Computed values

crystal & space group & case & theory & remark & result \\
\hline
GaAl3As4 & P3m1 & neutral Ga-on-As antisite (site 7 of 8), 64-atom cell & r2SCAN & doubtful & total magnetic moment per cell 0.208 Bohr magnetons; maximum spin magnetic moment on a single atom 0.035 Bohr magnetons \\
Fr2LiYAt6 & I4/mmm & tellurium substituting for astatine, 1 out of 18 & r2SCAN & - & total magnetic moment per cell 1 Bohr magnetons; maximum spin magnetic moment on a single atom 0.470 Bohr magnetons \\
wurtzite BeO & P6_3mc & rhodium substituting for beryllium, 1 out of 18 & r2SCAN & - & total magnetic moment per cell 3 Bohr magnetons \\
ordered AlTe0.5Se0.5 & P3m1 & germanium substituting for aluminum (site 2 of 4), 1 out of 16 & rev-vdW-DF2 & doubtful: the moment doesn't fit the electron count, so bands are partly filled on this k-mesh & total magnetic moment per cell 0.556 Bohr magnetons; maximum spin magnetic moment on a single atom 0.102 Bohr magnetons \\
LiZnCl3 & - & neutral lithium monovacancy in a sheet, periodic cell with 40 atoms & r2SCAN & - & total magnetic moment per cell 1 Bohr magnetons; maximum spin magnetic moment on a single atom 0.186 Bohr magnetons \\
KLiRhF6 & P312 & neutral hydrogen interstitial, periodic cell with 27 atoms & r2SCAN+rVV10 & - & total magnetic moment per cell 2 Bohr magnetons; maximum spin magnetic moment on a single atom 0.673 Bohr magnetons \\
NaSnF2Cl & P21/m & neutral Cl vacancy, 30-atom cell & r2SCAN & - & total magnetic moment per cell 1 Bohr magnetons; maximum spin magnetic moment on a single atom 0.107 Bohr magnetons \\
Li2HgBr4 & P-42m & indium substituting for mercury, 1 out of 4 & PBEsol+D3(BJ) & - & total magnetic moment per cell 0.926 Bohr magnetons; maximum spin magnetic moment on a single atom 0.338 Bohr magnetons \\
Li8TeSe3O16 & P2 & neutral lithium monovacancy (site 5 of 5), periodic cell with 28 atoms & mTASK & - & total magnetic moment per cell 1 Bohr magnetons \\
rock-salt SrO & Fm-3m & tungsten substituting for strontium, 1 out of 16 & SOGGA11 & - & total magnetic moment per cell 2.001 Bohr magnetons; maximum spin magnetic moment on a single atom 1.434 Bohr magnetons \\
ordered Cs2S0.5Se0.5 & R-3m & iodine substituting for sulfur, 1 out of 4 & r2SCAN+D3(BJ) & doubtful: the moment doesn't fit the electron count, so bands are partly filled on this k-mesh & total magnetic moment per cell 0.750 Bohr magnetons; maximum spin magnetic moment on a single atom 0.013 Bohr magnetons \\
Ca2LaFeO6 & R-3 & manganese substituting for iron, 1 out of 4 & r2SCAN+rVV10 & not the ground state; doubtful: the moment doesn't fit the electron count, so bands are partly filled on this k-mesh & total magnetic moment per cell 11.61 Bohr magnetons; maximum spin magnetic moment on a single atom 2.552 Bohr magnetons \\
In4Ga3P3As4 & Cm & titanium substituting for indium (next to 3 As and 1 P), 1 out of 12 & r2SCAN+D3(BJ)-ATM & doubtful: the moment doesn't fit the electron count, so bands are partly filled on this k-mesh & total magnetic moment per cell 0.778 Bohr magnetons; maximum spin magnetic moment on a single atom 0.611 Bohr magnetons \\
Ba2SrB2O6 & C2/m & neutral lithium interstitial, periodic cell with 33 atoms & r2SCAN & - & total magnetic moment per cell 1 Bohr magnetons; maximum spin magnetic moment on a single atom 0.065 Bohr magnetons \\
MnNiF6 & R-3 & titanium substituting for manganese, 1 out of 4 & r2SCAN & - & total magnetic moment per cell 17 Bohr magnetons; maximum spin magnetic moment on a single atom 2.658 Bohr magnetons \\
CuMnZrS4 & Imma & arsenic substituting for sulfur (next to 1 Cu, 1 Mn and 2 Zr), 1 out of 16 & HISS & - & total magnetic moment per cell 15 Bohr magnetons; maximum spin magnetic moment on a single atom 4.250 Bohr magnetons \\
TaTe3 & P21/m & neutral Te vacancy (site 5 of 6), 32-atom cell & N12 & doubtful & total magnetic moment per cell 0.001 Bohr magnetons \\
Li3Ba2NbN4 & C2/c & neutral barium monovacancy, periodic cell with 60 atoms & PBEsol & - & total magnetic moment per cell 2 Bohr magnetons; maximum spin magnetic moment on a single atom 0.199 Bohr magnetons \\
ordered Cd0.4Zn0.6O & R-3m & manganese substituting for zinc (site 1 of 2), 1 out of 12 & revPBE0 & - & total magnetic moment per cell 5 Bohr magnetons; maximum spin magnetic moment on a single atom 4.474 Bohr magnetons \\
CaV2O5 & P21/m & Bi substituting for Ca, 1 in 4 & SCAN & doubtful & total magnetic moment per cell 0.045 Bohr magnetons; maximum spin magnetic moment on a single atom 1.211 Bohr magnetons \\
Zr5FeSb3 & P6_3/mcm & bismuth substituting for antimony, 1 out of 12 & r2SCAN & doubtful & total magnetic moment per cell 6.562 Bohr magnetons \\
ScNiAlO4 & Imma & neutral nickel monovacancy, periodic cell with 28 atoms & r2SCAN+rVV10 & not the ground state & total magnetic moment per cell 4 Bohr magnetons; maximum spin magnetic moment on a single atom 1.608 Bohr magnetons \\
Yb2MnS4 thiospinel & - & neutral ytterbium monovacancy, periodic cell with 28 atoms & HSE06 & 4f moments left out & total magnetic moment per cell 17 Bohr magnetons; maximum spin magnetic moment on a single atom 4.333 Bohr magnetons \\
B1 AgCl & - & platinum substituting for silver, 1 out of 16 & PBEsol & - & total magnetic moment per cell 0.926 Bohr magnetons; maximum spin magnetic moment on a single atom 0.515 Bohr magnetons \\
NaAlPO4F & C2/c & Si substituting for P, 1 in 4 & LDA & - & total magnetic moment per cell 1 Bohr magnetons; maximum spin magnetic moment on a single atom 0.330 Bohr magnetons \\
Sr4As2Te & I4_1/amd & neutral arsenic monovacancy, periodic cell with 28 atoms & r2SCAN & doubtful & total magnetic moment per cell 0.500 Bohr magnetons; maximum spin magnetic moment on a single atom 0.015 Bohr magnetons \\
Y2Sc3InN6 & C2 & neutral scandium monovacancy (site 2 of 3), periodic cell with 36 atoms & PBEsol & doubtful: the moment doesn't fit the electron count, so bands are partly filled on this k-mesh & total magnetic moment per cell 2.131 Bohr magnetons; maximum spin magnetic moment on a single atom 0.311 Bohr magnetons \\
Ba5P4 & Cmce & Si substituting for P (next to 1 P), 1 in 16 & r2SCAN+D3(BJ)-ATM & - & total magnetic moment per cell 1 Bohr magnetons; maximum spin magnetic moment on a single atom 0.186 Bohr magnetons \\
CdZn5O6 & C2/m & neutral Zn vacancy (site 3 of 3), 24-atom cell & BEEF-vdW & - & total magnetic moment per cell 2 Bohr magnetons; maximum spin magnetic moment on a single atom 0.162 Bohr magnetons \\
NiTe2V2O10 & P-1 & neutral O vacancy (next to 1 Te and 2 V), 30-atom cell & PBEsol & - & total magnetic moment per cell 4 Bohr magnetons; maximum spin magnetic moment on a single atom 1.460 Bohr magnetons \\
Cs4ZnAs2 & R-3m & neutral Cs vacancy (4-fold site), 28-atom cell & PBEsol & doubtful & total magnetic moment per cell 0.193 Bohr magnetons; maximum spin magnetic moment on a single atom 0.011 Bohr magnetons \\
SrGeV2O8 & P-3 & neutral oxygen monovacancy (1-fold site), periodic cell with 36 atoms & r2SCAN & - & total magnetic moment per cell 2 Bohr magnetons \\